Computed values

compound	space group	case	theory	remark	result
V3AsN	#63	-	DFT-r2SCAN	-	maximum spin moment within an atomic sphere 0.93 μB
MnV2O4	I41/a	(001) surface, ending in half a plane of Mn over 2 O, from the bulk band edges	r2SCAN+U	-	surface IP 4.1 eV
ordered In0.25Al0.75Sb	#31	-	DFT-HSE06	-	theoretical E_gap 1.4 eV
VPd3 on InGaAs2(001)	-	-	r2SCAN with HSE06 band edges	this method failed its lab check	Schottky barrier height for electrons 0.03 eV; Schottky barrier height for holes 0.49 eV
Rb7Au5H2	#71	-	DFT-r2SCAN	-	L* (CIELAB colour) 29; a* value 3; yellowness (b*) -24; chroma (C*ab) 25
amorphous Ge31Se53Te16	-	-	r2SCAN+rVV10	a learned potential made the glass; this method failed its lab check; its conductivities tend to be low	κAF(300 K) 0.149 W/(m K); thermal diffusivity (300 K) 0.118 mm²/s
LaY2Ta3O12	#15	-	DFT-r2SCAN	-	mass per unit volume 7.58 g/cm^3; energy relative to the most stable decomposition products 15 meV per atom; cohesion energy 7.43 eV per atom
LiFe4N4	P-4	-	r2SCAN+DMFT at 600 K with a fixed double counting	-	share of the density of states projected onto magnetic ions at the poorer gap edge in dynamical mean-field theory (0 if there is no gap or a wide band sets it) 0.00 %